Crystal & Space group & Case & Functional & Result \\
\hline
MoSi2-type OsAl2 & - & +1% (110) biaxial strain & GW (G₀W₀@PBEsol) & calculated smallest direct gap 1.833 eV \\
tetragonal Rb2BaSnPo4 & No. 121 & - & r2SCAN+rVV10 & shear elastic modulus 5 GPa; Young's modulus (Y) 14 GPa \\
Sr2Mn2NiSb4 & P4mm & - & DFT-PBE & max. atomic moment 3.67 Bohr magnetons; spontaneous magnetization 0.00 T; absolute value of the spin polarization at EF 0.0 %; energy of the lowest non-ferromagnetic order relative to the ferromagnetic state -242 meV per magnetic atom \\
ScInN2 & P4/mmm & at 12 GPa & DFT-HSE06 & calculated smallest direct gap 2.210 eV \\
Cd2SSe & P-4m2 & -2.4% biaxial strain in the (001) plane & DFT-PBE & volume 27 Å3/atom \\
rhombohedral AlBO3 & No. 167 & temperature: 300, grain: 20, mass of: Al, mass: 103.0 & Boltzmann equation in PET-MAD, on a structure that the potential relaxed and DFT didn't, with Al's mass set to 103 & off-diagonal share of the phonon thermal conductivity at room temperature (BTE, machine-learned force field, mass of one atomic species changed) 2 %; Γ_4ph/Γ_total of heat-carrying modes (300 K, MLIP-based BTE, modified mass for one element) 3 %; phonon mean free path at 50% cumulative lattice thermal conductivity at room temperature (BTE, machine-learning potential, one element's mass changed) 56.1 nm; mean phonon thermal conductivity for 20 nm grains at room temperature from the Boltzmann transport equation with a machine-learned interatomic potential and a modified mass for one atomic species 7.33 W/mK \\
hexagonal CoWN2 & No. 194 & double counting: fixed, kelvin: 600 & PBEsol+DMFT at 600 K with a fixed double counting, paramagnetic & DMFT bandgap Eg in the PM phase 0.0 eV; largest long-lived local moment along one axis in paramagnetic DMFT 1.9 Bohr magnetons; maximum DMFT instantaneous local moment √⟨m_z²⟩ 2.16 Bohr magnetons \\
Co2SbTe & P-6m2 & - & DFT-r2SCAN & self-consistent r2SCAN energy-product limit 37 kJ/m³; magnetization μ_0M (r2SCAN) 0.43 T \\